Computed values

Formula & Space group & System & Theory & Remark & Result \\
\hline
Hf$_2$Pd$_3$Zn & P$\bar{3}$m1 & (11$\bar{2}$0) slab & r²SCAN & - & work function Φ 4.10 eV \\
Na2Ba2UO2S4 & P-1 & O vacancy, in the growth that favours it most & r2SCAN with HSE06 band edges & further charges may be stable & defect formation energy ΔH$_D$,q (q = +2, E$_F$ = E$_V$) -0.34 eV; defect formation energy ΔH$_D$,q (q = +1, E$_F$ = E$_V$) 0.12 eV; defect formation energy ΔH$_D$,q (q = 0, E$_F$ = E$_V$) 1.60 eV \\
BaGe$_2$F$_6$ & C2/c & - & r²SCAN & - & convex hull distance ΔE$_{hull}$ 103 meV atom⁻¹; E$_{coh}$ per atom 4.57 eV atom⁻¹; D$_{calc}$ 4.41 g/cm^3 \\
K2NiF4-type Rb2ZnF4 & I4/mmm & - & HSE06 & - & lowest Γ-point phonon frequency excluding acoustic modes (imaginary reported as negative) 75.00 cm^-1 \\
Zn$_2$Si$_2$AsP$_3$ & C2 & vacancy on the Si sublattice (V$_\text{Si}$) & HSE06 & - & (2+/+) charge transition level above the VBM 0.35 eV; (2+/+) charge transition level below the CBM 1.55 eV; (+/0) charge transition level above the VBM 0.60 eV; (+/0) charge transition level below the CBM 1.30 eV; (0/2-) charge transition level above the VBM 1.66 eV; (0/2-) charge transition level below the CBM 0.23 eV \\
Pd(111) on BaSO4(001) (baryte structure) & - & - & r2SCAN+rVV10 with HSE06 band edges & - & electron Schottky barrier 4.56 eV \\
Y2NiP & Amm2 & - & r²SCAN & - & mean net atomic charge of Y from Bader analysis 1.60 e; mean net atomic charge of Ni from Bader analysis -1.40 e; mean net atomic charge of P from Bader analysis -1.80 e \\
Ac$_3$Si$_2$S$_8$I & C2/c & I-on-S antisite (I$_\text{S}$), site (0.07, 0.15, 0.54), multiplicity 8, Wyckoff letter f & r2SCAN+rVV10 with HSE06 band edges & - & zero-phonon energy for hole capture at a centre of charge -1 2.37 eV; relaxation energy for hole capture in charge state -1 1.28 eV; average phonon energy ⟨ħω⟩ for hole trapping at a defect of charge -1 34 meV; S (Huang–Rhys, lower bound) for h⁺ capture at q = -1 37.7; classical barrier for nonradiative hole capture in charge state -1 0.24 eV; PL band maximum ħω_max for radiative capture of a VBM hole in charge state -1 1.10 eV \\
Mg6PdGa2 & P-62m & - & r²SCAN & - & magnitude of e²qQ/h at the Ga site 32.7 MHz; Ga NQR frequency ν$_{NQR}$ (highest line) 16.3 MHz \\
Pb2Cu(AsO4)2 & C2/m & - & r2SCAN+U & - & convex hull distance ΔE$_{hull}$ 17 meV atom⁻¹; D$_{calc}$ 6.10 g/cm^3; energy of formation including the spin-orbit interaction -1.354 eV atom⁻¹ \\
AgAlSeS & Cc & - & r²SCAN & - & V$_{zz}$(Ag) 5.43 ×10²¹ V/m²; (V$_{xx}$ − V$_{yy}$)/V$_{zz}$ at the Ag site 0.13; V$_{zz}$(Al) -0.29 ×10²¹ V/m²; (V$_{xx}$ − V$_{yy}$)/V$_{zz}$ at the Al site 0.70; magnitude of e²qQ/h at the Al site 1.04 MHz; Al NQR frequency ν$_{NQR}$ (highest line) 0.288 MHz \\
Ag$_2$SnTeSe$_2$ & Cmc2$_1$ & - & r2SCAN+rVV10 & - & energy separation ΔE to the next valence band 0.00 eV \\
PdAg$_6$Au$_{12}$ & R$\bar{3}$ & - & r²SCAN & - & N(E$_F$) 0.28 per eV per atom \\
BaCdW2O8 & I-4m2 & - & HSE06 & - & lowest Γ-point phonon frequency excluding acoustic modes (imaginary reported as negative) -114.9 cm^-1 \\
UAgSi & P63/mmc & - & SCAN+rVV10 & - & volume 18.2 Å³ per atom \\
silver lanthanum double molybdate & I$\bar{4}$ & T = 600 K & r²SCAN & - & 3rd-order/2nd-order force ratio in percent for thermal displacements with classical statistics 21; four-phonon percentage of the total scattering rate of heat-carrying phonons 24; percentage of lattice thermal conductivity from wave-like tunnelling 46 \\
MgCd$_3$S$_2$Se$_2$ & R3m & fixed MgPb$_3$S$_2$Se$_2$ cell & HSEsol & - & calculated minimum vertical band gap 1.290 eV \\
Sc4Rh2Pd3 & P-3m1 & - & r²SCAN & - & spectral extent of optical hyperbolicity 0.00 eV; mean imaginary dielectric constant ε₂ due to interband transitions at wavelengths of 800 to 2500 nm 40 \\
MgZr2Se4 & P2/m & - & r²SCAN & - & Fermi-level DOS projected onto Zr 4d orbitals (per eV per Zr atom) 1.10; Fermi-level DOS projected onto Se 4p orbitals (per eV per Se atom) 0.11 \\
Sr$_2$ScCrO$_6$ & C2/m & - & r2SCAN+U & - & Curie temp. 59 K; mean-field ordering temperature 76 K; Curie–Weiss temperature 76 K; energy width of the spin-wave spectrum 64 meV; spin-wave stiffness 190 meV Å²; micromagnetic exchange constant 0.63 pJ/m \\
PdTe$_4$ & Pmna & - & r2SCAN+rVV10 & - & single-crystal elastic constant C11 86.3 GPa; single-crystal elastic constant C12 26.4 GPa; single-crystal elastic constant C22 44.5 GPa; single-crystal elastic constant C23 28.6 GPa \\
CrCo$_2$Ni & P4/mmm & - & r²SCAN & - & ε$_1$ at 633 nm -0.75; imaginary dielectric function ε$_2$(633 nm) 48 \\
ε-Ag$_3$Sn & - & - & PBEsol + spin-orbit coupling & - & maximum phonon energy 20 meV \\
Ba$_3$Sr$_2$Au$_4$Zn$_2$ & P$\bar{3}$m1 & - & r2SCAN+rVV10 & - & single-crystal elastic constant C11 49.1 GPa; single-crystal elastic constant C12 35.2 GPa; single-crystal elastic constant C13 23.7 GPa; single-crystal elastic constant C33 31.3 GPa; single-crystal elastic constant C44 13.2 GPa; single-crystal elastic constant C14 1.4 GPa \\
La$_2$Rh$_2$AsPO$_2$ & P4mm & - & r²SCAN & - & magnetic moment per atom 0.07 μB/atom \\
Li$_2$CaPbBr$_6$ & R3 & - & HSE06 & - & calculated E$_g$ (direct) 4.62 eV; calculated band-gap energy (incl. SOC) 3.84 eV; calculated lowest direct energy gap with spin–orbit effects 3.95 eV \\
RuPd3Ge2Si2 & P4mm & +1.5% biaxial strain in the (001) plane & r²SCAN & - & magnetic moment per atom 0.07 μB/atom \\
NiSn$_2$ & Fm$\bar{3}$m & - & SCAN & - & volume 19.8 Å³ per atom \\
NiMn$_2$(PO$_4$)$_3$ & C2 & - & r2SCAN+U and HSE06 & - & band center of the strongest IR absorption 937 cm^-1; intensity of the strongest infrared line 2547 km/mol; sum of IR intensities 21360 km/mol; frequency of the highest polar LO mode 1294 cm^-1 \\
LiCoF$_4$ & P2$_1$/c & (0 0 1) slab, terminated by F over F and LiCo & r2SCAN+U & - & specific surface energy 0.66 J/m² \\
Ba$_8$AsN$_2$ & C2/m & - & r2SCAN+rVV10 & - & volume 53.1 Å³ per atom \\
C$_{10}$H$_8$Br$_2$N$_2$Zn & P$\bar{1}$ & - & r2SCAN+rVV10 & - & effective mass of electrons at an angle of 20° to the crystallographic c axis 3.3 mₑ; m$_e$* at 12° from b 4.8 mₑ; electron effective mass at 13° from the normal to the bc plane 14 mₑ \\